| Compound | Symmetry | Method | Result |
|---|---|---|---|
| Hf-Ti-Nb compound HfTiNb2 | F-43m, no. 216 | r²SCAN | volume of the conventional unit cell 303.2 Å³; number of formula units Z 4 |
| TbZnSbTe | P3m1, no. 156 | r²SCAN | cell volume 118.3 Å³; number of atoms in the cell 4 |